DFT results

DFT-r2SCAN run on K2HOCl (P21/m) finished: cell volume V (Z = 2) = 209.5 Å³
rev-vdW-DF2 run on NbWS2Se2 (P-6m2) finished: cell volume V = 120.2 Å³, number of atoms in the cell = 6
r²SCAN+rVV10 run on KLi₂Sb (Fm3̄m, no. 225) finished: volume of the conventional unit cell = 368.0 Å³, number of atoms in the cell = 16
optB88-vdW run on CKN (Pmmn, no. 59) finished: volume of the unit cell = 130.8 Å³, number of atoms in the cell = 6, volume per atom = 21.80 Å³
DFT-r2SCAN run on Hg₂MgS₄Zn (Pmn2₁, no. 31) finished: unit cell volume = 374.4 Å³, number of formula units Z = 2, volume per atom = 23.40 Å³
DFT-r2SCAN run on BeKLiO₂ (C2/c, no. 15) finished: unit cell volume (Z = 4) = 202.8 Å³
r²SCAN+rVV10 run on AgLuTe₂ (P3m1, no. 156) finished: unit-cell volume = 121.3 Å³, number of atoms in the cell = 4
DFT-r2SCAN run on CuAu-ordered CuInS2 (P-4m2) finished: volume of the conventional unit cell = 84.84 Å³, number of formula units Z = 1, volume per atom = 21.21 Å³
PET-MAD-S 1.6 (machine-learned potential) run on NaCl-type BrLi finished: unit cell volume = 163.6 Å³, number of atoms in the cell = 8
SevenNet-l3i5 (machine-learned potential) run on CoIrNi₂Si₄ (Pm, no. 6) finished: unit-cell volume (8 atoms) = 101.9 Å³, volume per atom = 12.74 Å³
DFT-r2SCAN run on NaSiB3 (R-3m) finished: unit cell volume (hexagonal axes, 30 atoms) = 353.7 Å³, volume per atom = 11.79 Å³
PET-MAD-S 1.6 (machine-learned potential) run on L10 AuCu (P4/mmm, no. 123) finished: cell volume V (2 atoms) = 29.23 Å³, volume per atom = 14.61 Å³
r²SCAN+rVV10 run on Ca2ScAsS2 (P3m1) finished: volume of the unit cell (30 atoms) = 657.3 Å³
PET-OMat-S (machine-learned potential) run on AsHfSbZr (P3m1, no. 156) finished: volume of the unit cell = 356.3 Å³, number of formula units Z = 4
DFT-PBE run on Cl₄K₂Pd (P4/mmm, no. 123) finished: volume of the conventional unit cell (7 atoms) = 216.8 Å³
PBE0-1/3 run on Br₆CsIrKRb (F4̄3m, no. 216) finished: unit cell volume (40 atoms) = 1411 Å³, volume per atom = 35.28 Å³
DFT-PBE run on post-perovskite CaIrO₃ finished: cell volume V (Z = 4) = 233.5 Å³
MACE-MPA-0 (machine-learned potential) run on Cu₂HgS₂Se₂Si (P1, no. 1) finished: unit cell volume (Z = 1) = 172.4 Å³
AM05 run on Ba₃La (Fm3̄m, no. 225) finished: volume of the unit cell = 821.9 Å³, number of formula units Z = 4
DFT-r2SCAN run on B₂Ba₂CoO₆ (C2/m, no. 12) (remark: not the ground state) finished: unit-cell volume = 276.0 Å³, number of formula units Z = 2
PET-OMAD-S+D3(BJ) (machine-learned potential) run on Bi₃S₄Sb₃Te₅ (P1, no. 1) finished: volume of the unit cell (Z = 1) = 410.1 Å³
GFN1-xTB (tight binding) run on GaIn₃N₄ (Pm, no. 6) finished: unit cell volume = 128.8 Å³, number of formula units Z = 1
DFT-r2SCAN run on BBaCuGdO₅ (P4bm, no. 100) finished: volume of the unit cell (18 atoms) = 222.5 Å³
PET-MAD-S 1.6 (machine-learned potential) run on CaGeTe2 (R-3m) finished: unit-cell volume (hexagonal axes, Z = 3) = 360.0 Å³
DFT-r2SCAN run on Se₂SmTl (R3̄m, no. 166) finished: unit cell volume (hexagonal axes) = 365.1 Å³, number of formula units Z = 3, volume per atom = 30.42 Å³
DFT-PBEsol run on GeMgPdSnSr (C222₁, no. 20) finished: volume of the unit cell (20 atoms) = 448.8 Å³
r²SCAN+rVV10 run on MgMnSe₂ (I4̄2d, no. 122) finished: unit cell volume = 405.3 Å³, number of atoms in the cell = 16
DFT-r2SCAN run on AsCuNa (P4/nmm, no. 129) finished: volume of the conventional unit cell (6 atoms) = 110.6 Å³, volume per atom = 18.43 Å³
DFT-r2SCAN run on CoSi₂ (P4/mmm, no. 123) finished: cell volume V = 37.13 Å³, number of formula units Z = 1, volume per atom = 12.38 Å³
DFT-r2SCAN run on NbW₉ (R3̄m, no. 166) finished: conventional cell volume (hexagonal axes) = 482.4 Å³, number of atoms in the cell = 30
DFT-r2SCAN run on Ba₂O₅Y₂ (C2/m, no. 12) finished: volume of the conventional unit cell (18 atoms) = 312.7 Å³, volume per atom = 17.37 Å³
DFT-r2SCAN run on ZrTaCoSi2 (I-4m2) finished: unit cell volume = 158.7 Å³, number of formula units Z = 2